Calculated properties

- PdPtCu₁₄ in Amm2, #38: DFT-r2SCAN electronic DOS at the Fermi energy 0.31 per eV per atom
- Pd₂Cu₉Au in P4/mmm, #123: DFT-r2SCAN electronic DOS at the Fermi energy 0.28 per eV per atom
- Hf₄Zr₂In₃C₃ in C2/c, #15: DFT-r2SCAN electronic DOS at the Fermi energy 0.24 per eV per atom
- YCoIn₄Ga in P4/mmm, #123: DFT-r2SCAN electronic DOS at the Fermi energy 0.35 per eV per atom
- LiRuGa₂ in Fm-3m, #225: DFT-r2SCAN electronic DOS at the Fermi energy 0.39 per eV per atom
- YZr₂Si₂ in P4/mbm, #127: DFT-r2SCAN electronic DOS at the Fermi energy 0.86 per eV per atom
- Cu₃FeS₄ in P-43m, #215: DFT-r2SCAN electronic DOS at the Fermi energy 0.35 per eV per atom
- Ta2Ni3Ga in P63/mmc: DFT-r2SCAN electronic DOS at the Fermi energy 0.97 per eV per atom